We ran r2SCAN on the carbon-hydrogen pair (C_O–H_i) in bixbyite In2O3 (space group Ia-3) (remark: the host may rearrange around C_O–H_i(+3)) and found that its metastable charge-state transition level (+3/+4) referenced to the VBM is 0.61 eV and its metastable charge-state transition level (+2/+3) referenced to the VBM is 1.34 eV.

When trigonal CsCe2Br6 (space group P-31m) is calculated with r²SCAN+U, the volume is 46.2 Å3/atom.

We ran r2SCAN on a (100)-oriented surface of orthorhombic Cu3Pb (space group Pmmn) (slab: large) and found that its r2SCAN-calculated fluorine adsorption energy ΔE_F is -0.704 eV.

When orthorhombic Y2TeSe2 (space group Immm) is calculated with r²SCAN+rVV10, the hull distance is 14 meV atom⁻¹, the cohesive energy Ec is 5.33 eV per atom, the crystallographic density Dx is 4.86 g/cm³ and the heat of formation with spin-orbit effects included is -2.004 eV per atom.

When tetragonal Y2MnPt3Al4 (space group P-4m2) is calculated with r2SCAN, the ρλ figure of merit along the worst transport axis is 47.3 ×10⁻¹⁶ Ω m².

We ran r2SCAN on orthorhombic ZrTiRu (space group Cmcm) and found that its interband ε2 averaged over 800–2500 nm is 37.

We ran r²SCAN+rVV10 on rhombohedral Cs2Rb2CdAs2 (space group R-3m) and found that its me* is 0.29 m₀.

We ran r²SCAN with HSE06 band edges on Gd3Si5 in contact with Si (110), with F segregated at the interface (remark: this method failed its lab check; 4f levels left out) and found that its n-type Schottky barrier is 0.39 eV and its p-type Schottky barrier is 0.73 eV.

When L12 FePd3 (biaxially strained by +4.5% in the (110) plane, cell otherwise fixed) is calculated with OFR2, the net magnetization is 1.08 μB/atom. In the lab, unstrained FePd3 (Cu3Au type, Pm-3m) shows a saturation moment per atom of 1.06 μB (300 K).

When Ga(NO2)(NO3)4 (space group C2) is calculated with r²SCAN+rVV10, the electron density-of-states effective mass is 23 m₀, the conduction-band effective DOS at 300 K is 2.7e+21 cm^-3, the energy distance from the lowest conduction band to the next is 0.05 eV, the hole DOS effective mass is 27 m₀, the VB effective density of states at 300 K is 3.5e+21 cm^-3 and the VB1–VB2 splitting is 0.01 eV.

We ran r2SCAN on cubic Sc6Au2CO (space group Fm-3m) and found that its DOS(EF) (with SOC) is 1.14 per eV per atom.

When Hf2NiZn (space group P4/mmm) is calculated with r2SCAN, the volume is 16.8 Å3/atom.

When V2Ru3Zn (space group P4/mmm) is calculated with r2SCAN, the unscreened Drude plasma energy is 3.42 eV, the minimum unscreened plasma energy over polarizations is 1.28 eV, the first (lowest) plasmon energy is 13.49 eV, the percentage of solar radiation absorbed by an opaque slab is 38 %, the visible light transmission (VLT) through a 10 nm film is 7 % and the width of the hyperbolic region is 0.11 eV.

When hexagonal YScGa (space group P-62m) is calculated with r2SCAN, the net magnetization is 0.39 μB/atom.

When K4Re2OCl10 (space group I4/mmm) is calculated with r²SCAN+rVV10 and HSE06, the static εr is 6.7.

When a (100)-oriented surface of α-BaCu2S2 (outermost layer Ba, subsurface S, from the bulk band edges) is calculated with r2SCAN, the E_vac − E_CBM is 1.49 eV.

We ran PBEsol on rhombohedral Nb2Ta2Co6AgIr (space group R3m) (2/2 SL) and found that its volume is 13.3 Å3/atom.

When a (111)-oriented surface of monoclinic Ca2BiPtO6 (space group P2_1/c) (outermost layer O, subsurface 3 O, O and Ca) is calculated with r2SCAN, the Δz of surface O (positive away from the slab center) is -0.44 Å.

When a (11-20)-oriented surface of rhombohedral ZnCr2SnO6 (space group R3) (outermost layer O, subsurface O, O and ZnCr2Sn, from the bulk band edges) is calculated with r²SCAN+U, the E_vac − E_CBM is 4.08 eV.

We ran r2SCAN on rhombohedral YHfN2 (space group R-3m) and found that its crystallographic density Dx is 9.52 g/cm³, its decomposition energy ΔEd (compound minus competing phases) is -17 meV atom⁻¹, its cohesive energy Ec is 6.99 eV per atom and its DOS(EF) is 0.21 per eV per atom.

We ran r2SCAN on InF3 (space group Pm-3m) and found that its hull distance is 18 meV atom⁻¹, its cohesive energy Ec is 4.05 eV per atom and its crystallographic density Dx is 4.03 g/cm³. In the lab, InF3 (R-3c) shows a cohesive energy of 4.31 eV per atom (heats of formation). In the lab, InF3 (hexagonal, R-3c) shows a density of 4.39 g/cm³ (298 K).

When rhombohedral KAc2US6 (space group R3) is calculated with HSE06, the calculated E_gap is 2.80 eV.

We ran r²SCAN+SOC on monoclinic BiAs3S6 (space group P2_1/m) (remark: The undoped crystal's own electrons and holes change the coefficient by 10 μV/K or more up to 10¹⁹ per cm³ at 900 K, and the second set's often at heavier doping and lower temperature too. Those values hang on the gap, and on giving electrons and holes the same relaxation time. r2SCAN usually makes a gap too narrow. HSE06 gives these bands a gap of 1.26 eV) and found that its 600 K thermoelectric power (TEP) without doping is -293 μV/K and its 900 K thermoelectric power (TEP) without doping is -211 μV/K.

When Sr2ZnAsBi (space group P21/m) is calculated with r2SCAN (remark: without LO-TO splitting), the highest Γ-point phonon frequency is 264 cm-1.